Simulation summary

SrB4O7 (space group Pmn21), (010) surface by r²SCAN => adsorption energy E_ads of H2O on a surface metal or metalloid cation -0.95 eV, adsorption energy E_ads of NH3 on a surface metal or metalloid cation -0.81 eV, H2O adsorption energy minus NH3 adsorption energy on a metal/metalloid cation -0.14 eV